Computed values

At the r2SCAN+rVV10 level, F5RbSn2 (P2_1/m) shows a volume of the conventional unit cell (Z = 2) of 296.3 Å³.